DFT results

r2SCAN run on Mg3Co2P2 (Cmcm) finished: volume-normalized absorption cross section of a small nanosphere in water (400–700 nm) = 20 μm²/μm³, volume-normalized absorption cross section of a small nanosphere in water (700–1350 nm) = 5.2 μm²/μm³
r2SCAN run on Ca3AuGa3 (C2/m) finished: volume-normalized absorption cross section of a small nanosphere in water (400–700 nm) = 26 μm²/μm³, volume-normalized absorption cross section of a small nanosphere in water (700–1350 nm) = 6.8 μm²/μm³
r2SCAN run on Zr5In2Ge2 (Cmce) finished: volume-normalized absorption cross section of a small nanosphere in water (400–700 nm) = 14 μm²/μm³, volume-normalized absorption cross section of a small nanosphere in water (700–1350 nm) = 5.4 μm²/μm³
r2SCAN run on Ca2Pd3ZnSi4 (P-4m2) finished: volume-normalized absorption cross section of a small nanosphere in water (400–700 nm) = 31 μm²/μm³, volume-normalized absorption cross section of a small nanosphere in water (700–1350 nm) = 4.8 μm²/μm³
r2SCAN run on Ti3Nb3Sb2 (R32) finished: volume-normalized absorption cross section of a small nanosphere in water (400–700 nm) = 13 μm²/μm³, volume-normalized absorption cross section of a small nanosphere in water (700–1350 nm) = 4.4 μm²/μm³
r2SCAN run on CaRh6Ge3Sb (P-6m2) finished: volume-normalized absorption cross section of a small nanosphere in water (400–700 nm) = 16 μm²/μm³, volume-normalized absorption cross section of a small nanosphere in water (700–1350 nm) = 4.5 μm²/μm³
r²SCAN+rVV10 run on La4SI5 (C2/m) finished: volume-normalized absorption cross section of a small nanosphere in water (400–700 nm) = 22 μm²/μm³, volume-normalized absorption cross section of a small nanosphere in water (700–1350 nm) = 12 μm²/μm³
r2SCAN run on Pt8Au (Immm) finished: volume-normalized absorption cross section of a small nanosphere in water (400–700 nm) = 12 μm²/μm³, volume-normalized absorption cross section of a small nanosphere in water (700–1350 nm) = 2.0 μm²/μm³
r2SCAN run on NbWIr2 (Pmmm) finished: volume-normalized absorption cross section of a small nanosphere in water (400–700 nm) = 8.5 μm²/μm³, volume-normalized absorption cross section of a small nanosphere in water (700–1350 nm) = 5.8 μm²/μm³
r²SCAN+rVV10 run on Pt2Te3Se (C2/m) finished: volume-normalized absorption cross section of a small nanosphere in water (400–700 nm) = 13 μm²/μm³, volume-normalized absorption cross section of a small nanosphere in water (700–1350 nm) = 4.0 μm²/μm³
r2SCAN run on Ag3Au3Zn10 (P-62m) finished: volume-normalized absorption cross section of a small nanosphere in water (400–700 nm) = 9.0 μm²/μm³, volume-normalized absorption cross section of a small nanosphere in water (700–1350 nm) = 2.0 μm²/μm³
r2SCAN run on Li2MgPd2ZnGa2 (P-4m2) finished: volume-normalized absorption cross section of a small nanosphere in water (400–700 nm) = 30 μm²/μm³, volume-normalized absorption cross section of a small nanosphere in water (700–1350 nm) = 1.5 μm²/μm³
r2SCAN run on CrRu3Si2 (P4/mmm) finished: volume-normalized absorption cross section of a small nanosphere in water (400–700 nm) = 9.6 μm²/μm³, volume-normalized absorption cross section of a small nanosphere in water (700–1350 nm) = 3.9 μm²/μm³
r2SCAN run on CaLaMg2In2 (P-3m1) finished: volume-normalized absorption cross section of a small nanosphere in water (400–700 nm) = 21 μm²/μm³, volume-normalized absorption cross section of a small nanosphere in water (700–1350 nm) = 6.1 μm²/μm³
r2SCAN run on La3Ir2Ga3 (C2/m) finished: volume-normalized absorption cross section of a small nanosphere in water (400–700 nm) = 17 μm²/μm³, volume-normalized absorption cross section of a small nanosphere in water (700–1350 nm) = 5.4 μm²/μm³
r2SCAN run on TiCoP (Pnma) finished: volume-normalized absorption cross section of a small nanosphere in water (400–700 nm) = 12 μm²/μm³, volume-normalized absorption cross section of a small nanosphere in water (700–1350 nm) = 3.4 μm²/μm³
r2SCAN run on In7Sn (Fm-3m) finished: volume-normalized absorption cross section of a small nanosphere in water (400–700 nm) = 3.7 μm²/μm³, volume-normalized absorption cross section of a small nanosphere in water (700–1350 nm) = 1.2 μm²/μm³
r2SCAN run on La3Cu2Ge3 (Cmcm) finished: volume-normalized absorption cross section of a small nanosphere in water (400–700 nm) = 15 μm²/μm³, volume-normalized absorption cross section of a small nanosphere in water (700–1350 nm) = 5.2 μm²/μm³
r2SCAN run on ScMgSn (P63/mmc) finished: volume-normalized absorption cross section of a small nanosphere in water (400–700 nm) = 14 μm²/μm³, volume-normalized absorption cross section of a small nanosphere in water (700–1350 nm) = 6.0 μm²/μm³
r2SCAN run on RhCuAg (P4/nmm) finished: volume-normalized absorption cross section of a small nanosphere in water (400–700 nm) = 14 μm²/μm³, volume-normalized absorption cross section of a small nanosphere in water (700–1350 nm) = 2.8 μm²/μm³
r2SCAN run on BaCd2 (Imma) finished: volume-normalized absorption cross section of a small nanosphere in water (400–700 nm) = 24 μm²/μm³, volume-normalized absorption cross section of a small nanosphere in water (700–1350 nm) = 6.4 μm²/μm³
r2SCAN run on Sc3Mg2Ga4 (C2/m) finished: volume-normalized absorption cross section of a small nanosphere in water (400–700 nm) = 14 μm²/μm³, volume-normalized absorption cross section of a small nanosphere in water (700–1350 nm) = 5.6 μm²/μm³
r2SCAN run on Mg2Rh5SnP2 (P4/mbm) finished: volume-normalized absorption cross section of a small nanosphere in water (400–700 nm) = 17 μm²/μm³, volume-normalized absorption cross section of a small nanosphere in water (700–1350 nm) = 5.7 μm²/μm³
r2SCAN run on CuAg2Zn5 (I4/mmm) finished: volume-normalized absorption cross section of a small nanosphere in water (400–700 nm) = 14 μm²/μm³, volume-normalized absorption cross section of a small nanosphere in water (700–1350 nm) = 2.8 μm²/μm³